crystal  symmetry  theory  remark  result
monoclinic LaMn₄B₄  P2/c  DFT-r2SCAN  -  E above hull 83 meV per atom; cohesive energy of the solid 4.96 eV/atom; Fermi-level density of states 0.48 per eV per atom; Sommerfeld parameter γ from the bare DOS at EF 10.26 mJ/(mol K²); calculated density 6.31 g cm⁻³
rhombohedral Sr₂Pd₆Si  R-3m  DFT-r2SCAN  -  E above hull 0.0 meV per atom; cohesive energy of the solid 4.36 eV/atom; Fermi-level density of states 0.23 per eV per atom; Sommerfeld parameter γ from the bare DOS at EF 4.86 mJ/(mol K²); calculated density 8.37 g cm⁻³
EuNi2B2C  I4/mmm  DFT-r2SCAN  -  E above hull 0.0 meV per atom; cohesive energy of the solid 5.66 eV/atom; Fermi-level density of states 0.59 per eV per atom; Sommerfeld parameter γ from the bare DOS at EF 8.34 mJ/(mol K²); calculated density 7.54 g cm⁻³
rhombohedral Sc₅In₂  R-3m  DFT-r2SCAN  -  E above hull 79 meV per atom; cohesive energy of the solid 3.91 eV/atom; Fermi-level density of states 0.82 per eV per atom; Sommerfeld parameter γ from the bare DOS at EF 13.58 mJ/(mol K²); calculated density 4.64 g cm⁻³
rhombohedral Ca₃Ag₂InAl₆  R-3m  DFT-r2SCAN  -  E above hull 30 meV per atom; cohesive energy of the solid 3.33 eV/atom; Fermi-level density of states 0.38 per eV per atom; Sommerfeld parameter γ from the bare DOS at EF 10.8 mJ/(mol K²); calculated density 4.07 g cm⁻³
orthorhombic Ag₂SbS₃  Immm  DFT-r2SCAN  -  E above hull 46 meV per atom; cohesive energy of the solid 3.03 eV/atom; Fermi-level density of states 0.38 per eV per atom; Sommerfeld parameter γ from the bare DOS at EF 5.40 mJ/(mol K²); calculated density 6.03 g cm⁻³; DFT+SOC formation energy -0.164 eV/atom
monoclinic Pr₂Nd₃PuN₆  C2/m  DFT-r2SCAN  4f levels left out  E above hull 0.0 meV per atom; Fermi-level density of states 0.29 per eV per atom; Sommerfeld parameter γ from the bare DOS at EF 8.3 mJ/(mol K²); calculated density 8.52 g cm⁻³; μ_net without 4f moments 4.38 μB per formula unit
Cu2AuAl2  C2/m  DFT-r2SCAN  -  E above hull 72 meV per atom; cohesive energy of the solid 3.92 eV/atom; Fermi-level density of states 0.20 per eV per atom; Sommerfeld parameter γ from the bare DOS at EF 2.35 mJ/(mol K²); calculated density 9.05 g cm⁻³; DFT+SOC formation energy -0.258 eV/atom
orthorhombic W₂MoB  Cmcm  DFT-r2SCAN  -  E above hull 112 meV per atom; cohesive energy of the solid 7.09 eV/atom; Fermi-level density of states 0.51 per eV per atom; Sommerfeld parameter γ from the bare DOS at EF 4.80 mJ/(mol K²); calculated density 14.86 g cm⁻³; DFT+SOC formation energy -0.143 eV/atom
orthorhombic Nb₁₂ZnIn₃  Pmmm  DFT-r2SCAN  -  E above hull 49 meV per atom; cohesive energy of the solid 5.40 eV/atom; Fermi-level density of states 1.28 per eV per atom; Sommerfeld parameter γ from the bare DOS at EF 48.3 mJ/(mol K²); calculated density 8.65 g cm⁻³
Rb2K6Hg3O  C2/m  DFT-r2SCAN  -  E above hull 68 meV per atom; cohesive energy of the solid 1.26 eV/atom; Fermi-level density of states 0.56 per eV per atom; Sommerfeld parameter γ from the bare DOS at EF 15.7 mJ/(mol K²); calculated density 3.06 g cm⁻³; DFT+SOC formation energy -0.366 eV/atom
orthorhombic Hf₆NiRh₅  Immm  DFT-r2SCAN  -  E above hull 73 meV per atom; cohesive energy of the solid 6.63 eV/atom; Fermi-level density of states 0.63 per eV per atom; Sommerfeld parameter γ from the bare DOS at EF 17.8 mJ/(mol K²); calculated density 13.38 g cm⁻³; DFT+SOC formation energy -0.806 eV/atom
monoclinic SrAu₃Al₃  P2₁/m  DFT-r2SCAN  -  E above hull 95 meV per atom; cohesive energy of the solid 3.82 eV/atom; Fermi-level density of states 0.36 per eV per atom; Sommerfeld parameter γ from the bare DOS at EF 5.95 mJ/(mol K²); calculated density 8.61 g cm⁻³; DFT+SOC formation energy -0.584 eV/atom
orthorhombic KNiUSe₃  Cmcm  r2SCAN+rVV10  -  E above hull 0.0 meV per atom; cohesive energy of the solid 4.59 eV/atom; Fermi-level density of states 0.34 per eV per atom; Sommerfeld parameter γ from the bare DOS at EF 4.86 mJ/(mol K²); calculated density 6.26 g cm⁻³; DFT+SOC formation energy -1.269 eV/atom
rhombohedral NbCoGa  R3m  DFT-r2SCAN  -  E above hull 111 meV per atom; cohesive energy of the solid 4.93 eV/atom; Fermi-level density of states 0.25 per eV per atom; Sommerfeld parameter γ from the bare DOS at EF 1.77 mJ/(mol K²); calculated density 8.35 g cm⁻³
tetragonal Cu₄MnS₅  I-4  DFT-r2SCAN  -  E above hull 21 meV per atom; cohesive energy of the solid 3.80 eV/atom; Fermi-level density of states 0.66 per eV per atom; Sommerfeld parameter γ from the bare DOS at EF 15.6 mJ/(mol K²); calculated density 4.40 g cm⁻³